With r2SCAN and r2SCAN+rVV10, we obtain for ordered Cd0.5Zn0.5Se (space group I-42d) (remark: signs depend on the cell's orientation) an ionic contribution to the electro-optic coefficient r63 of -0.64 pm/V and an ionic contribution to the electro-optic coefficient r41 of -0.43 pm/V.

Calculations on Zn3BeSe4 (space group P-43m) with r2SCAN (remark: signs depend on the cell's orientation) yield an ionic contribution to the electro-optic coefficient r41 of -0.08 pm/V.

With r2SCAN, we obtain for Cu6TaVS8 (space group P-4m2) (remark: signs depend on the cell's orientation) an ionic contribution to the electro-optic coefficient r51 of -0.17 pm/V and an ionic contribution to the electro-optic coefficient r13 of -0.19 pm/V.

With r2SCAN, we obtain for AlNbO4 (space group Pnc2) (remark: signs depend on the cell's orientation) an ionic contribution to the electro-optic coefficient r33 of 4.60 pm/V, an ionic contribution to the electro-optic coefficient r51 of 3.07 pm/V, an ionic contribution to the electro-optic coefficient r42 of 2.17 pm/V, an ionic contribution to the electro-optic coefficient r13 of 1.48 pm/V and an ionic contribution to the electro-optic coefficient r23 of 1.61 pm/V.